Calculated properties

At the PBE+U level, Fe5PO8 in C2, monoclinic shows a unit cell volume of 303.8 Å³ and a number of atoms in the cell of 28. According to r²SCAN, YSiGe in P63/mmc, hexagonal has a unit cell volume of 122.3 Å³ and a number of atoms in the cell of 6. According to MS2, Tl4CdI6 in P4/mnc, tetragonal has a unit cell volume (22 atoms) of 817.5 Å³. According to r²SCAN, MgZr7Ta8C16 in P-1 has a unit cell volume of 381.4 Å³, a number of atoms in the cell of 32 and a volume per atom of 11.92 Å³.